Calculated properties

r2SCAN, from the optical spectrum run on Nb6SiC3 (space group P21/m) finished: plasma frequency of the Drude term = 2.47 eV
r2SCAN+rVV10, from the optical spectrum run on Y2MnTe7 (space group Cmcm), wavelength: 633, thickness: 10 finished: plasma frequency of the Drude term = 5.35 eV
r2SCAN, from the optical spectrum run on LaMg₂N₂ (space group P3̄m1) finished: plasma frequency of the Drude term = 4.05 eV
r2SCAN, from the optical spectrum run on BaMg2Sn2 (space group P4/nmm) finished: plasma frequency of the Drude term = 3.04 eV
r2SCAN+rVV10, from the optical spectrum run on Sr9Bi3N2 (space group P4/mmm) finished: plasma frequency of the Drude term = 2.02 eV
r2SCAN, from the optical spectrum run on Ti₈C₄N₃ (space group C2/m) finished: plasma frequency of the Drude term = 3.58 eV
r2SCAN+rVV10, from the optical spectrum run on RhAuBi₄ (space group P4/mmm) finished: plasma frequency of the Drude term = 5.31 eV
r2SCAN, from the optical spectrum run on Ca2ZnGa3 (space group Cm) finished: plasma frequency of the Drude term = 3.81 eV
r2SCAN+rVV10, from the optical spectrum run on YCuSb₂ (space group P4/nmm) finished: plasma frequency of the Drude term = 5.02 eV
r2SCAN, from the optical spectrum run on Sr₅Sm₂Rh (space group R3̄m) finished: plasma frequency of the Drude term = 1.80 eV